## Ge₃Te₂Cl₆ (space group P3̄), wavelength: 555, thickness: 200
r²SCAN+rVV10 results
redness a*: -8
yellowness b*: 3
chroma C*: 9
share of sunlight that a flat surface absorbs: 75 %
transmittance of daylight through a film 200 nm thick: 5 %
width of the hyperbolic range of photon energy: 0.77 eV